compound; space group; case; theory; remark; result
PdF₄; Fdd2, no. 43; Li interstitial (Liᵢ); r2SCAN with HSE06 band edges; further charges may be stable; "unpaired electrons (charge +1) 0.00; unpaired electrons (charge 0) 1"
ScTaO₄; Pnc2, no. 30; Sc self-interstitial (Scᵢ); r2SCAN with HSE06 band edges; further charges may be stable; "unpaired electrons (charge +3) 0.00; unpaired electrons (charge +2) 1; unpaired electrons (charge +1) 0.00"
AlGeP; P3m1; P vacancy, site 1c at 2/3 1/3 0.41; r2SCAN with HSE06 band edges; -; "unpaired electrons (charge +1) 0.00; unpaired electrons (charge 0) 1; unpaired electrons (charge -1) 0.00"
Cu2In2Se3S; C2; Co on Cu's site; r2SCAN with HSE06 band edges; further charges may be stable; unpaired electrons (charge +1) 3
Hf₂ON₂; P1, no. 1; vacancy on the N sublattice (V_{N}), site 1a at 0.74 0.49 0.95; r2SCAN with HSE06 band edges; -; "unpaired electrons (charge +3) 0.00; unpaired electrons (charge +2) 1; unpaired electrons (charge +1) 0.00; unpaired electrons (charge 0) 1"
Sr₂Ge₃O₈; C2/m, no. 12; vacancy on the Ge sublattice (V_{Ge}), site 4h at 0 0.26 0.5; r2SCAN with HSE06 band edges; -; "unpaired electrons (charge +2) 0.00; unpaired electrons (charge +1) 1; unpaired electrons (charge 0) 2; unpaired electrons (charge -1) 1; unpaired electrons (charge -2) 0.00; unpaired electrons (charge -3) 1"
Nb₂P₄O₁₅; P2₁, no. 4; substitutional N on the O site (N_{O}), site 2a at 0.48 0.77 0.72; r2SCAN with HSE06 band edges; -; "unpaired electrons (charge +2) 1; unpaired electrons (charge +1) 0.00; unpaired electrons (charge -1) 0.00"
Na2PdP2O7; C2/c; Pd on Na's site; r2SCAN with HSE06 band edges; -; unpaired electrons (charge 0) 1